Computed values

Crystal  Symmetry  System  Functional  Remark  Result
monoclinic Cs3Fe2Cl8  #12  -  r2SCAN+U+rVV10  -  magnetic moment 0.7 μB/atom
monoclinic C9H9BrO3  #4  -  r2SCAN+rVV10  -  effective electron mass in the b direction 3.0 m0; electron effective mass me* at 13° from a 5.0 m0; electron effective mass in a direction tilted 13 degrees from the perpendicular to the ab plane 12 m0
monoclinic Ba2RhNpS6  #12  -  r2SCAN shifted to the HSE06 gap  -  calculated absorption onset relative to the band gap 0.15 eV; lowest photon energy with direct absorption coefficient α_dir ≥ 10 μm⁻¹ 1.61 eV; 589 nm absorption coefficient due to k-conserving transitions 17 per μm; ideal solar cell efficiency for a 0.5 μm thick absorber with direct absorption only 27.7 %
triclinic tribarium tungstate  #2  -  DFT-r2SCAN  -  pressure derivative of the band gap 11.5 meV/GPa; calculated hydrostatic deformation potential of the gap (dE_g/dlnV) -0.94 eV; calculated direct band gap deformation potential ∂Eg,dir/∂ln V -1.55 eV; inverse volume compressibility 81.4 GPa
CsRb2PaO4  C2/m  -  DFT-r2SCAN  -  ratio of bulk to shear moduli (K/G) 1.61; longitudinal wave velocity 3.38 km/s; S-wave velocity VS 1.97 km/s; Debye velocity 2.19 km/s; characteristic Debye temperature Θ 235 K; minimum phonon thermal conductivity 0.53 W/mK
monoclinic GeIrSe  #4  Sb at the Se position, site 2a at 0.15 0.75 0.62  DFT-HSE06  -  (0/-) thermodynamic transition level above the valence band edge 0.01 eV; (0/-) thermodynamic transition level below the conduction band edge 1.34 eV
orthorhombic Ta3Mo  #71  -  DFT-HSE06  -  lowest q = 0 optical phonon frequency ν_opt (minus sign if imaginary) 133.7 cm-1
yavapaiite-type BaZr(PO4)2  -  -  DFT-r2SCAN  -  shear modulus G 36.1 GPa; elastic modulus 90.6 GPa; Poisson ratio 0.25; calculated density 3.85 g/cc; inverse volume compressibility 52.7 GPa; universal anisotropy index A^U 1.1
Tc3N  P-6m2  -  DFT-r2SCAN  -  magnetic moment 0.0 μB/atom
Ba5PbI4  I4/m  -  r2SCAN+rVV10  -  resistivity × MFP, worst axis 40.5 ×10⁻¹⁶ Ω m²
trigonal SnHg2STe2  #164  -  DFT-r2SCAN  -  DOS within ~0.2 eV of EF 0.279 states/eV per atom
Au5GeBi  P4/mmm  -  DFT-r2SCAN  -  Au 5d partial density of states at the Fermi level per eV per Au atom 0.13; Ge 4s partial density of states at the Fermi level per eV per Ge atom 0.090; Ge 4p partial density of states at the Fermi level per eV per Ge atom 0.66; Bi 6s partial density of states at the Fermi level per eV per Bi atom 0.024; Bi 6p partial density of states at the Fermi level per eV per Bi atom 0.77
rhombohedral BeZn3S4  #160  +1.6% uniaxial strain along [1-100]  DFT-r2SCAN  -  lowest q = 0 optical phonon frequency ν_opt (minus sign if imaginary) 60.50 cm-1; ε∞ (isotropic average) 5.294; long-wavelength refractive index n∞ averaged over polarisation directions 2.301
orthorhombic K2PdAs2  #63  -  r2SCAN+SOC  The undoped crystal's own electrons and holes change the coefficient by 10 μV/K or more up to 10¹⁸ per cm³ at 600 K and up to 10¹⁹ at 900 K, and the second set's often at heavier doping and lower temperature too. Those values hang on the gap, and on giving electrons and holes the same relaxation time. r2SCAN usually makes a gap too narrow. HSE06 gives these bands a gap of 1.53 eV  thermopower of the undoped material at 600 K assuming DOS-proportional scattering 387 μV K⁻¹; thermopower of the undoped material at 900 K assuming DOS-proportional scattering 316 μV K⁻¹
tetragonal praseodymium disilicide  #141  -  DFT-r2SCAN  -  mean Bader atomic volume of praseodymium 21.1 Å^3; mean Bader atomic volume of silicon 21.2 Å^3
cubic Ta7Al  #229  -  DFT-r2SCAN  -  magnetic moment 0.0 μB/atom
Cs2BaPbSb2  Pmc21  -  r2SCAN+rVV10  -  mean Bader effective charge QB of Cs 0.66 e; mean Bader effective charge QB of Ba 1.29 e; mean Bader effective charge QB of Pb -0.03 e; mean Bader effective charge QB of Sb -1.30 e
MnP-type cobalt monoarsenide  -  -  DFT-r2SCAN  -  rms vibrational amplitude of cobalt along a single axis at T = 298 K 0.071 angstrom; rms vibrational amplitude of arsenic along a single axis at T = 298 K 0.065 angstrom
monoclinic Sr8Hf7VN16  #12  -  r2SCANh  -  highest magnetic moment on any atom 0.85 μB; spontaneous magnetization 0.00 T
hexagonal BaCr2ReO6  #182  -  r2SCAN with spin-orbit coupling, self-consistent  -  self-consistent r2SCAN magnetocrystalline anisotropy constant K 11.38 MJ/m³; MAE per magnetic atom (r2SCAN, self-consistent) 3.440 meV
orthorhombic Mg3MoN3  #63  -  DFT-r2SCAN  -  ratio of bulk to shear moduli (K/G) 1.34; longitudinal wave velocity 6.01 km/s; S-wave velocity VS 3.67 km/s; Debye velocity 4.06 km/s; characteristic Debye temperature Θ 529 K; minimum phonon thermal conductivity 1.4 W/mK
orthorhombic SrAu10Al2  #69  -  DFT-r2SCAN  -  unscreened Drude plasma frequency ħω_p 4.71 eV; smallest eigenvalue of the unscreened plasma frequency tensor 4.29 eV; plasmonic figure of merit −ε′/ε″ at 633 nm 0.87; fraction of incident sunlight absorbed by an opaque specimen 28 %; VLT (10 nm film) 26 %; width of the hyperbolic frequency range 0.00 eV
rhombohedral Cs4CdSb2  #166  -  r2SCAN+rVV10  -  cesium 5p occupation number per atom 6.0; Cs 5p-band center vs. VBM (occupied states) -9.56 eV; cadmium 4d occupation number per atom 10; Cd 4d-band center vs. VBM (occupied states) -8.68 eV; antimony 5s occupation number per atom 1.8; Sb 5s-band center vs. VBM (occupied states) -7.73 eV
tetragonal Nb7Au  #123  -  DFT-PBEsol  -  incompressibility 190 GPa